First-principles data

With r2SCAN+U, we obtain for Rb3Cu2NiCl9 (P-3m1) a N(E<sub>F</sub>) of 0.16 per eV per atom.

Calculations on the neodymium palladium germanide Nd<sub>2</sub>Pd<sub>3</sub>Ge<sub>5</sub> (Ibam) with DFT (r2SCAN) yield a N(E<sub>F</sub>) of 0.29 per eV per atom.

With DFT (r2SCAN), we obtain for Sr2MgAg4Zn3 (P-4m2) a N(E<sub>F</sub>) of 0.44 per eV per atom.

Calculations on the tantalum iron boride TaFe<sub>2</sub>B<sub>2</sub> (I4/mmm) with DFT (r2SCAN) yield a N(E<sub>F</sub>) of 0.44 per eV per atom.

Calculations on the Ti-Au-In compound Ti<sub>5</sub>AuIn<sub>4</sub> (P4/mmm) with DFT (r2SCAN) yield a N(E<sub>F</sub>) of 0.58 per eV per atom.

Calculations on the lanthanum palladium arsenide La<sub>2</sub>Pd<sub>6</sub>As (R-3m) with DFT (r2SCAN) yield a N(E<sub>F</sub>) of 0.58 per eV per atom.

With DFT (r2SCAN), we obtain for the Ir-Au-Zn compound IrAuZn<sub>2</sub> (P4/mmm) a N(E<sub>F</sub>) of 0.23 per eV per atom.

Calculations on Ba3CaAg4 (P4/mmm) with DFT (r2SCAN) yield a N(E<sub>F</sub>) of 0.79 per eV per atom.

Calculations on the lithium actinium silicide LiAcSi (P6<sub>3</sub>/mmc) with DFT (r2SCAN) yield a N(E<sub>F</sub>) of 0.085 per eV per atom.

With DFT (r2SCAN), we obtain for BaGa2Ge2 (P-3m1) a N(E<sub>F</sub>) of 0.15 per eV per atom.

With DFT (r2SCAN), we obtain for ordered BaGa<sub>2.5</sub>Al<sub>1.5</sub> (Ibam) a N(E<sub>F</sub>) of 0.23 per eV per atom.

With DFT (r2SCAN), we obtain for GdSn2 (Cmcm) a N(E<sub>F</sub>) of 0.38 per eV per atom.